First-principles data

## Ca5Mg6 (No. 12)
DFT (r2SCAN) results
energy above the hull (EAH): 66 meV per atom
E_coh: 1.92 eV atom⁻¹
density of states at the Fermi level: 0.64 per eV per atom
unrenormalized Sommerfeld coefficient γ_0: 16.6 mJ/(mol K²)
mass density: 1.71 g cm⁻³

## CuHfTiS4 (No. 74)
DFT (r2SCAN) results
energy above the hull (EAH): 7 meV per atom
E_coh: 5.27 eV atom⁻¹
density of states at the Fermi level: 0.33 per eV per atom
unrenormalized Sommerfeld coefficient γ_0: 5.39 mJ/(mol K²)
mass density: 5.25 g cm⁻³
spin-orbit-corrected formation energy per atom: -1.445 eV atom⁻¹

## NbO (Pm-3m)
DFT (r2SCAN) results
energy above the hull (EAH): 0.0 meV per atom
E_coh: 6.85 eV atom⁻¹
density of states at the Fermi level: 0.35 per eV per atom
unrenormalized Sommerfeld coefficient γ_0: 1.64 mJ/(mol K²)
mass density: 7.23 g cm⁻³
expt.: cohesive energy 7.3 eV per atom (heat of atomization of crystalline solid), Sommerfeld coefficient 2.48 mJ/(mol K²) (ordered defect NaCl), density 7.3 g/cm³ (X-ray)

## IrZn2 (P4/mmm)
DFT (r2SCAN) results
energy above the hull (EAH): 28 meV per atom
E_coh: 3.62 eV atom⁻¹
density of states at the Fermi level: 0.31 per eV per atom
unrenormalized Sommerfeld coefficient γ_0: 2.22 mJ/(mol K²)
mass density: 10.69 g cm⁻³
spin-orbit-corrected formation energy per atom: -0.260 eV atom⁻¹